We ran r2SCAN meta-GGA on Ru2Cu4Si (C2/m) and found that its conventional cell volume (84 atoms) is 1020 Å³.
When Ba₃Pb₄Te₅Se₂ (I4/mmm) is calculated with r²SCAN+rVV10, the conventional cell volume (Z = 2) is 1012 Å³ and the volume per atom is 36.15 Å³.